First-principles data

| Compound | Symmetry | Functional | Result |
|---|---|---|---|
| Ca2N | R-3m, #166 | PBE+D3(BJ) | unit cell volume (hexagonal axes) 207.1 Å³; number of atoms in the cell 9 |
| C | Fd-3m, #227 | LDA | conventional cell volume 44.04 Å³; number of atoms in the cell 8; volume per atom 5.505 Å³ |
| ScGaN2 | P4/mmm, #123 | r²SCAN | cell volume V 42.10 Å³; number of formula units Z 1; volume per atom 10.53 Å³ |
| Ir4SiPd | P-6m2, #187 | PET-OMat-S (machine-learned potential) | cell volume V (Z = 1) 86.79 Å³ |
| Mg2HgZn2Se5 | Cm, #8 | r²SCAN+rVV10 | volume of the unit cell 500.8 Å³; number of atoms in the cell 20 |
| AlAsSiS | P3m1, #156 | rVV10 | unit cell volume 92.49 Å³; number of formula units Z 1 |
| Sn3S3Se2Te | R3, #146 | optB88-vdW | cell volume V (hexagonal axes, Z = 3) 717.8 Å³ |
| BiOsO4 | P-1 | r²SCAN | unit cell volume 309.6 Å³; number of formula units Z 4 |
| Cd2V2O7 | Fd-3m, #227 | GGA-PBEsol | cell volume (Z = 8) 977.4 Å³ |
| K2NiF4-type Ba2RuO4 | I4/mmm, #139 | r²SCAN | conventional cell volume (Z = 2) 214.3 Å³ |
| 10H-SiC | P3m1, #156 | r²SCAN | unit cell volume 206.6 Å³; number of atoms in the cell 20 |
| ZrTiAs | Pnma, #62 | r²SCAN | volume of the unit cell (Z = 4) 212.8 Å³ |
| Mg4Ir7As6 | Im-3m, #229 | r²SCAN | volume of the conventional unit cell (Z = 2) 534.5 Å³ |
| BiCdO2Cl | P21/m, #11 | r²SCAN+rVV10 | unit cell volume 185.3 Å³; number of atoms in the cell 10; volume per atom 18.53 Å³ |
| YTiP | Pnma, #62 | r²SCAN | unit cell volume (Z = 4) 228.2 Å³ |
| C15H14N2OSe | P-1, #2 | r²SCAN+rVV10 | conventional cell volume (Z = 2) 636.9 Å³ |